DFT results

| Formula | Symmetry | Functional | Result |
|---|---|---|---|
| monoclinic EuZnB5O10 | P2_1/c, No. 14 | r²SCAN shifted to the HSE06 gap | long-wavelength index of refraction 1.76; ion-clamped dielectric constant 3.10; optical constant n at 589 nm 1.80; birefringence Δn at long wavelengths 0.027; Δn at 589 nm 0.029; Abbe number Vd 17 |
| La2ZnIrO6 | R-3 | r²SCAN shifted to the HSE06 gap | long-wavelength index of refraction 2.64; ion-clamped dielectric constant 6.97; birefringence Δn at long wavelengths 0.303; Δn at 589 nm 0.922; direct absorption onset at α = 1 μm⁻¹ 1.43 eV |